When AuAg2F3 (C2/m, No. 12) is calculated with r2SCAN, the silver 4d density of states at the Fermi energy per eV per silver atom is 0.36, the gold 5d density of states at the Fermi energy per eV per gold atom is 0.070 and the fluorine 2p density of states at the Fermi energy per eV per fluorine atom is 0.14.

When Gd2VO8P (I-4m2, No. 119) is calculated with r2SCAN, the mean Bader charge on gadolinium atoms is 2.27 e, the mean Bader charge on vanadium atoms is 2.28 e, the mean Bader charge on phosphorus atoms is 3.86 e and the mean Bader charge on oxygen atoms is -1.33 e.

When MnCuTe2 (P-4m2, No. 115) is calculated with r2SCAN+rVV10, the site-resolved magnetic moment (Cu) is -0.15 Bohr magnetons, the site-resolved magnetic moment (Mn) is 4.16 Bohr magnetons and the site-resolved magnetic moment (Te) is -0.10 Bohr magnetons.

When CoMnVTi (F-43m, No. 216) is calculated with r2SCAN, the shortest Ti–Co distance is 2.52 angstrom, the shortest Ti–Mn distance is 2.52 angstrom and the shortest V–Mn distance is 2.52 angstrom.